Computed values

Compound, Space group, System, Method, Result
tetragonal mercury cadmium ruthenium telluride (Hg₇Cd₂₄RuTe₃₂), P4̄2m, -, r2SCAN+rVV10, cell volume per atom 34.4 Å^3/atom
D019 AlLa₃, -, -, r2SCAN, C11 61.0 GPa; C12 28.4 GPa; C13 24.2 GPa; C33 73.9 GPa; C44 23.4 GPa
hexagonal strontium lithium antimonide (SrLiSb), P6₃/mmc, -, r2SCAN, electron band mass 0.38 mₑ
NaCa2PuTe4, P2/m, -, r2SCAN+rVV10, electron density-of-states effective mass 12 mₑ; NC (300 K) 1e+21 cm^-3; gap to the next-higher conduction band in the same spin channel 0.06 eV; hole eff. mass 0.52 mₑ; DOS effective mass m*_DOS (holes) 0.57 mₑ; effective density of states in the valence band at 300 K 1.1e+19 cm^-3
monoclinic calcium gallium nitride (Ca₃Ga₂N₄), C2/c, native Ga interstitial, HSE06, (3+/1+) CTL above the VBM 2.02 eV; (3+/1+) CTL below the CBM 1.16 eV; (1+/1−) CTL above the VBM 2.35 eV; (1+/1−) CTL below the CBM 0.82 eV; (1−/2−) CTL above the VBM 2.51 eV; (1−/2−) CTL below the CBM 0.67 eV
monoclinic Fe₃O₁₄P₄Sr, P2₁/c, at 300 kelvin, r2SCAN+U, frequency ω at which the normalized cumulative κL of 100 nm grains reaches 50% 70 cm^-1; frequency ω at which the normalized cumulative κL of 100 nm grains reaches 90% 194 cm^-1
monoclinic MgRuGa₂ intermetallic, P2₁/c, -, r2SCAN, volume-normalized absorption cross section of a small nanosphere in water (400–700 nm) 13 μm²/μm³; volume-normalized absorption cross section of a small nanosphere in water (700–1350 nm) 5.7 μm²/μm³
"rhombohedral KErS₂(101̄4) with a cubic ZrRu(110) overlayer, lattice match 2", -, -, r2SCAN+rVV10, shortest interatomic distance across the interface 2.46 angstrom; interface dipole potential 1.96 eV
tetragonal BaBr₄Cl₄Sr₃, I4mm, -, r2SCAN, lowest zone-center optical phonon frequency (negative if imaginary) 43.32 cm^-1; one-third of the trace of the high-frequency dielectric tensor 2.945; static refractive index n(0) averaged over directions 1.716; birefringence Δn (ne − no) -0.008
defect chalcopyrite cadmium gallium selenide, I4̄, -, r2SCAN+rVV10, rms atomic displacement of cadmium per Cartesian direction at 298 K 0.124 angstrom; rms atomic displacement of gallium per Cartesian direction at 298 K 0.106 angstrom; rms atomic displacement of selenium per Cartesian direction at 298 K 0.107 angstrom
tetragonal ordered Sn₀.₁Si₀.₉(110) slab, I4̄, -, r2SCAN, valence band maximum below the vacuum level 4.90 eV
hexagonal LaAu₃(CN)₆·3H₂O, P6₃/mcm, -, r2SCAN+rVV10, electron density-of-states effective mass 0.58 mₑ; NC (300 K) 1.1e+19 cm^-3; spacing of the two lowest CBs 0.00 eV; hole eff. mass 1.1 mₑ; DOS effective mass m*_DOS (holes) 2.6 mₑ; effective density of states in the valence band at 300 K 1.1e+20 cm^-3